Simulation summary

ZrTaSi (I4/mmm) | r²SCAN+D3(BJ)-ATM | unit cell volume (12 atoms): 215.7 Å³
VRhNi2 (P4/mmm) | r²SCAN+rVV10 | conventional cell volume: 46.71 Å³ | number of atoms in the cell: 4
TlNaFr2F6 (Fm-3m, cubic) | r²SCAN | unit cell volume (40 atoms): 755.1 Å³
Sb2Se2Te (R-3m) | PET-OMAD-S+D3(BJ) (machine-learned potential) | conventional cell volume (hexagonal axes, 15 atoms): 394.5 Å³ | volume per atom: 26.30 Å³
GaFe3 (Immm, orthorhombic) | r²SCAN | unit cell volume (8 atoms): 97.80 Å³
CB4Cl6O (R3m, rhombohedral) | rev-vdW-DF2 | unit cell volume (hexagonal axes): 756.2 Å³ | number of formula units Z: 3 | volume per atom: 21.01 Å³
Al6Sr2O11 (Pnnm, orthorhombic) | PBE0 | conventional cell volume (Z = 4): 899.8 Å³
AgSrO2 (C2/m, monoclinic) | r²SCAN | cell volume V: 246.6 Å³ | number of atoms in the cell: 16
KRb2TeF (P4/mmm, tetragonal) | r²SCAN | unit-cell volume: 161.3 Å³ | number of atoms in the cell: 5
Ta3NaN4 (P63/mmc, hexagonal) | r²SCAN+rVV10 | unit-cell volume: 178.1 Å³ | number of formula units Z: 2 | volume per atom: 11.13 Å³
NdHfSbO6 (P312) | HSE | cell volume V (9 atoms): 126.1 Å³
Sn4Ag4EuSr (P4mm, tetragonal) | r²SCAN | cell volume V: 251.1 Å³ | number of formula units Z: 1
AlZnCuNi (Cmm2, orthorhombic) | GGA-PBEsol | unit cell volume: 96.65 Å³ | number of formula units Z: 2 | volume per atom: 12.08 Å³
Pd2Ca5Sb (I4/mcm, tetragonal) | r²SCAN | volume of the unit cell (32 atoms): 890.6 Å³ | volume per atom: 27.83 Å³
Heusler SnCuNi2 | r²SCAN+rVV10 | unit cell volume: 205.7 Å³ | number of formula units Z: 4
RbCs3O2 (R-3m, rhombohedral) | r²SCAN+rVV10 | unit cell volume (hexagonal axes): 1119 Å³ | number of formula units Z: 6
VZn2Ga (C2/m) | HSE | conventional cell volume (Z = 2): 111.2 Å³ | volume per atom: 13.90 Å³
Rh2MoSi (P4/mmm, tetragonal) | r²SCAN | cell volume (Z = 1): 54.15 Å³ | volume per atom: 13.54 Å³
InAgCa2 (P4/mmm, tetragonal) | r²SCAN | conventional cell volume (Z = 1): 107.1 Å³
CdHoLiP2 (P2/m, monoclinic) | r²SCAN | cell volume V: 200.7 Å³ | number of atoms in the cell: 10
Ag4S3O3 (P1, triclinic) | GGA-PBEsol | unit cell volume (Z = 1): 161.5 Å³
Al10WMo (P312, trigonal) | EAM (force field) | unit-cell volume: 203.8 Å³ | number of formula units Z: 1
PbK2F6 (P-3m1, trigonal) | r²SCAN | conventional cell volume (9 atoms): 143.2 Å³
AlGa2ScN4 (P-4m2, tetragonal) | MACE-MPA-0 (machine-learned potential) | cell volume V (8 atoms): 96.40 Å³